Calculated properties

Calculations on ScHfN2 (R-3m) with r²SCAN, harmonic yield a r2SCAN ratio of the top to the bottom of the first phonon gap (1 if gapless) of 1.33, a vibrational zero-point energy at the r²SCAN level of 66.3 meV/atom and a S$_{vib}$(298 K, r2SCAN) of 72.0 J/(mol K). With r²SCAN, harmonic, we obtain for wurtzite ZnO a r2SCAN ratio of the top to the bottom of the first phonon gap (1 if gapless) of 1.41, a vibrational zero-point energy at the r²SCAN level of 59.2 meV/atom and a S$_{vib}$(298 K, r2SCAN) of 44.0 J/(mol K). In the lab, it shows a standard entropy of 43.9 J/(mol K) (wurtzite). With r²SCAN, harmonic, we obtain for Na$_3$MgP (P4/nmm) a r2SCAN ratio of the top to the bottom of the first phonon gap (1 if gapless) of 1, a vibrational zero-point energy at the r²SCAN level of 29.1 meV/atom and a S$_{vib}$(298 K, r2SCAN) of 183.5 J/(mol K). With r²SCAN, harmonic, we obtain for CdBe$_2$Se$_3$ (Fdd2) a r2SCAN ratio of the top to the bottom of the first phonon gap (1 if gapless) of 1.63, a vibrational zero-point energy at the r²SCAN level of 45.2 meV/atom and a S$_{vib}$(298 K, r2SCAN) of 172.2 J/(mol K). Calculations on KSr$_5$Mn$_6$O$_{18}$ (P6$_3$/mcm) with r²SCAN, harmonic yield a r2SCAN ratio of the top to the bottom of the first phonon gap (1 if gapless) of 1.07, a vibrational zero-point energy at the r²SCAN level of 63.3 meV/atom and a S$_{vib}$(298 K, r2SCAN) of 609 J/(mol K). With harmonic phonons (r²SCAN, with PBEsol's Born charges), we obtain for Gd$_2$Ti$_2$O$_7$ pyrochlore a r2SCAN ratio of the top to the bottom of the first phonon gap (1 if gapless) of 1.14, a vibrational zero-point energy at the r²SCAN level of 61.8 meV/atom, a S$_{vib}$(298 K, r2SCAN) of 245 J/(mol K) and a C$_V$(298 K) from r2SCAN harmonic phonons of 216 J/(mol K). Calculations on half-Heusler TiPtGe with r²SCAN, harmonic yield a r2SCAN ratio of the top to the bottom of the first phonon gap (1 if gapless) of 1.06, a vibrational zero-point energy at the r²SCAN level of 35.4 meV/atom and a S$_{vib}$(298 K, r2SCAN) of 90.9 J/(mol K). With r²SCAN+rVV10, harmonic, we obtain for TaHS2 (R3m) a r2SCAN ratio of the top to the bottom of the first phonon gap (1 if gapless) of 1.25, a vibrational zero-point energy at the r²SCAN level of 94.7 meV/atom and a S$_{vib}$(298 K, r2SCAN) of 73.2 J/(mol K). With r²SCAN, harmonic, we obtain for rock-salt TaC a r2SCAN ratio of the top to the bottom of the first phonon gap (1 if gapless) of 3.13, a vibrational zero-point energy at the r²SCAN level of 68.9 meV/atom and a S$_{vib}$(298 K, r2SCAN) of 42.6 J/(mol K). When it is measured, the standard entropy is 10.1 cal/(mol K) (S(298.15 K) - S(0 K)). With r²SCAN, harmonic, we obtain for Cs$_2$HfS$_3$ (Cmcm) a r2SCAN ratio of the top to the bottom of the first phonon gap (1 if gapless) of 1.13, a vibrational zero-point energy at the r²SCAN level of 27.2 meV/atom and a S$_{vib}$(298 K, r2SCAN) of 255.0 J/(mol K). Calculations on MgBeS$_2$ (I$\bar{4}$2d) with r²SCAN, harmonic yield a r2SCAN ratio of the top to the bottom of the first phonon gap (1 if gapless) of 1.17, a vibrational zero-point energy at the r²SCAN level of 58.8 meV/atom and a S$_{vib}$(298 K, r2SCAN) of 80.8 J/(mol K). With r²SCAN, harmonic, we obtain for Zn$_{16}$Ti$_7$GeO$_{32}$ (C2) a r2SCAN ratio of the top to the bottom of the first phonon gap (1 if gapless) of 1, a vibrational zero-point energy at the r²SCAN level of 64.0 meV/atom and a S$_{vib}$(298 K, r2SCAN) of 1103 J/(mol K). With r²SCAN, harmonic, we obtain for Ga$_2$MoO$_6$ (P4$_2$/mnm) a r2SCAN ratio of the top to the bottom of the first phonon gap (1 if gapless) of 1.01, a vibrational zero-point energy at the r²SCAN level of 70.8 meV/atom and a S$_{vib}$(298 K, r2SCAN) of 159.3 J/(mol K). Calculations on Sc$_4$SnS$_2$ (Cmcm) with r²SCAN, harmonic yield a r2SCAN ratio of the top to the bottom of the first phonon gap (1 if gapless) of 1.22, a vibrational zero-point energy at the r²SCAN level of 38.7 meV/atom and a S$_{vib}$(298 K, r2SCAN) of 203.7 J/(mol K). With r²SCAN+rVV10, harmonic, we obtain for TiNb$_3$Te$_3$I$_5$ (R3m) a r2SCAN ratio of the top to the bottom of the first phonon gap (1 if gapless) of 1.12, a vibrational zero-point energy at the r²SCAN level of 25.2 meV/atom and a S$_{vib}$(298 K, r2SCAN) of 476 J/(mol K). Calculations on Ru$_3$OsGa$_4$Al$_4$ (P4mm) with r²SCAN, harmonic yield a r2SCAN ratio of the top to the bottom of the first phonon gap (1 if gapless) of 1.06, a vibrational zero-point energy at the r²SCAN level of 41.8 meV/atom and a S$_{vib}$(298 K, r2SCAN) of 313 J/(mol K).